{"compound": "Ti3MoCuNi", "space_group": "I4/mmm", "system": "under biaxial strain of +2% in the (110) plane, other dimensions fixed", "method": "CHGNet 0.3.0 (machine-learned potential)", "frequency of the lowest Γ-point optical mode (negative values denote imaginary frequencies) [cm-1]": -48.11}
{"compound": "Li3Lu2ScPt3Pb3", "space_group": "Imm2", "method": "DFT-PBEsol", "frequency of the lowest Γ-point optical mode (negative values denote imaginary frequencies) [cm-1]": 48.65}
{"compound": "TiTaS3Se", "space_group": "P3m1", "system": "in the HfTaS3Se lattice", "method": "r²SCAN+rVV10", "frequency of the lowest Γ-point optical mode (negative values denote imaginary frequencies) [cm-1]": 24.03}
{"compound": "ZrCuAl", "space_group": "P6_3/mmc", "method": "MACE-MPA-0 (machine-learned potential)", "frequency of the lowest Γ-point optical mode (negative values denote imaginary frequencies) [cm-1]": -53.42}